First-principles data

Ga3Ti2 (Fdd2)
functional: r2SCAN meta-GGA
absorption cross section per unit volume of a small sphere in water from 400 to 700 nm: 14 μm²/μm³
absorption cross section per unit volume of a small sphere in water from 700 to 1350 nm: 4.7 μm²/μm³

a-SnO2-Ga2O3-Al2O3 (molar ratio 75:13.1:11.9)
functional: r²SCAN+rVV10
remark: a learned potential made the glass
Cahill–Pohl κ_min at 300 K: 1.1 W/mK
Cahill–Pohl κ_min in the high-temperature limit: 1.2 W/mK
longitudinal sound velocity v_l: 5.66 km/s
shear-wave velocity V_S: 2.95 km/s

CaGeCl4 (C2)
functional: r²SCAN+rVV10 shifted to the HSE06 gap
direct absorption edge (α = 1 μm⁻¹): 4.63 eV
calculated absorption edge offset above E_g: 0.43 eV
direct absorption edge (α = 10 μm⁻¹): 5.01 eV
optical absorption coefficient for vertical transitions at a wavelength of 589 nm: 0.00 per μm
η_max of an ideal 0.5 μm thick solar cell (direct transitions only): 0.0 %

GaInMo2O8 (Imm2), under an applied pressure of 7.5 GPa
functional: r2SCAN meta-GGA
cell parameter a: 6.491 Å
lattice constant b: 6.544 Å
lattice parameter c: 6.209 Å
mass density: 6.352 g/cm3
average nearest-neighbour interatomic distance: 1.944 Å
shortest center-to-vertex distance in the Mo coordination polyhedron: 1.873 Å